Computed values

r²SCAN predicts that Ni$_{3}$Ag$_{5}$ [#65] has a calculated VBM–CBM gap of 0.0 eV. r2SCAN+rVV10 predicts that Ac2P6Sr3U [C2/m, #12] has an average electron effective mass of 14.00 m_e. r²SCAN predicts that BaNi2Sb2 [P21/m] has a bandwidth of hyperbolic dispersion of 0.00 eV and a mean interband ε″ (800–2500 nm) of 24. r2SCAN+U predicts that Ca2LaTi2O7 [I4/mmm] has an average net Bader charge per Ca atom of 1.59 e, an average net Bader charge per La atom of 2.14 e, an average net Bader charge per Ti atom of 2.21 e and an average net Bader charge per O atom of -1.39 e.